{"compound": "Y2SrSi3O10", "space_group": "P-1, no. 2", "system": "substitutional vanadium on the Y site, Wyckoff position 2i (0.34, 0.24, 0.69)", "method": "hybrid DFT (HSE06)", "double donor level (+2/+1) above E_v [eV]": 0.70, "double donor level (+2/+1) below E_c [eV]": 6.12, "donor level (+1/0) above E_v [eV]": 2.05, "donor level (+1/0) below E_c [eV]": 4.77, "acceptor level (0/-1) above E_v [eV]": 4.34, "acceptor level (0/-1) below E_c [eV]": 2.47}
{"compound": "monoclinic Ag2CO3", "system": "substitutional F on the O site, 4f site at (0.29, 0.63, 0.41)", "method": "r2SCAN with HSE06 band edges", "remark": "further charges may be stable", "transition level (+1/-1) above E_v [eV]": 1.67, "transition level (+1/-1) below E_c [eV]": 0.21}
{"compound": "ferroelectric orthorhombic HfO2", "system": "substitutional Li on the Hf site", "method": "hybrid DFT (HSE06)", "remark": "further charges may be stable", "transition level (-1/-3) above E_v [eV]": 1.72, "transition level (-1/-3) below E_c [eV]": 4.37}
{"compound": "In3YS6", "space_group": "P21/m, no. 11", "system": "substitutional Tb on the Y site", "method": "hybrid DFT (HSE06)", "remark": "4f levels left out", "transition level (+2/0) above E_v [eV]": 0.54, "transition level (+2/0) below E_c [eV]": 1.43}
{"compound": "SiO2", "space_group": "I-42d", "system": "Al on Si's site", "method": "DD-RSH-CAM", "remark": "further charges may be stable", "acceptor level (0/-1) above E_v [eV]": 4.19, "acceptor level (0/-1) below E_c [eV]": 7.07}
{"compound": "Rb2SrThS4", "space_group": "P2/m", "system": "Sr on Rb's site, site 1e at 0.5 0.5 0", "method": "r2SCAN+rVV10 with HSE06 band edges", "remark": "further charges may be stable", "donor level (+1/0) above E_v [eV]": 2.94, "donor level (+1/0) below E_c [eV]": 0.27}
{"compound": "AgLa3SiS7", "space_group": "P63, no. 173", "system": "vacancy on the Si sublattice", "method": "r2SCAN with HSE06 band edges", "remark": "further charges may be stable", "double donor level (+2/+1) above E_v [eV]": 1.17, "double donor level (+2/+1) below E_c [eV]": 1.63, "donor level (+1/0) above E_v [eV]": 1.18, "donor level (+1/0) below E_c [eV]": 1.62, "transition level (0/-2) above E_v [eV]": 1.47, "transition level (0/-2) below E_c [eV]": 1.33}
{"compound": "ordered Ga0.25Al0.75N", "space_group": "P-43m, no. 215", "system": "vacancy on the N sublattice", "method": "r2SCAN with HSE06 band edges", "triple donor level (+3/+2) above E_v [eV]": 0.59, "triple donor level (+3/+2) below E_c [eV]": 4.04, "double donor level (+2/+1) above E_v [eV]": 0.89, "double donor level (+2/+1) below E_c [eV]": 3.74, "donor level (+1/0) above E_v [eV]": 3.90, "donor level (+1/0) below E_c [eV]": 0.73}
{"compound": "monoclinic As2Se3", "system": "Se-on-As antisite, 4e site (0.37, 0.2, 0.76)", "method": "r2SCAN+rVV10 with HSE06 band edges", "donor level (+1/0) above E_v [eV]": 0.82, "donor level (+1/0) below E_c [eV]": 1.18, "acceptor level (0/-1) above E_v [eV]": 0.94, "acceptor level (0/-1) below E_c [eV]": 1.06}
{"compound": "cubic BAs", "space_group": "F-43m", "system": "As vacancy", "method": "DFT (r2SCAN)", "remark": "v_As(0) can rearrange into a lower defect; v_As(-1) can rearrange into a lower defect", "acceptor level (0/-1) above E_v [eV]": 0.77}
{"compound": "BiAg2SbSe4", "space_group": "Imma, no. 74", "system": "substitutional Te on the Sb site", "method": "DD-RSH-CAM", "remark": "further charges may be stable", "donor level (+1/0) above E_v [eV]": 0.39, "donor level (+1/0) below E_c [eV]": 0.23}
{"compound": "Sb2S3", "space_group": "C2/m, no. 12", "system": "substitutional Te on the Sb site, Wyckoff position 4i (0.01, 0, 0.29)", "method": "r2SCAN+rVV10 with HSE06 band edges", "transition level (+1/-1) above E_v [eV]": 1.00, "transition level (+1/-1) below E_c [eV]": 0.76, "transition level (-1/-3) above E_v [eV]": 1.24, "transition level (-1/-3) below E_c [eV]": 0.52}
{"compound": "sapphire (Al2O3)", "system": "C–Y complex (C_Al–Y_Al)", "method": "hybrid DFT (HSE06)", "remark": "the host may rearrange around C_Al–Y_Al(+3)", "triple donor level (+3/+2) above E_v [eV]": 0.18, "triple donor level (+3/+2) below E_c [eV]": 7.92}
{"compound": "SnBa3TeS4", "space_group": "Cmcm, no. 63", "system": "substitutional F on the S site, crystallographic site 8f, atomic coordinates (0, 0.11, 0.55)", "method": "hybrid DFT (HSE06)", "transition level (+1/-1) above E_v [eV]": 1.21, "transition level (+1/-1) below E_c [eV]": 1.55}
{"compound": "ordered AgAlTe0.5Se1.5", "space_group": "C2, no. 5", "system": "substitutional Sr on the Ag site", "method": "r2SCAN+rVV10 with HSE06 band edges", "donor level (+1/0) above E_v [eV]": 2.16, "donor level (+1/0) below E_c [eV]": 0.03}
{"compound": "Li3BS3", "space_group": "Pnma", "system": "Cr on Li's site, site 8d at 0.17 0.51 0.6", "method": "r2SCAN with HSE06 band edges", "remark": "further charges may be stable", "double donor level (+2/+1) above E_v [eV]": 0.87, "double donor level (+2/+1) below E_c [eV]": 3.27, "donor level (+1/0) above E_v [eV]": 2.27, "donor level (+1/0) below E_c [eV]": 1.87, "acceptor level (0/-1) above E_v [eV]": 3.72, "acceptor level (0/-1) below E_c [eV]": 0.41}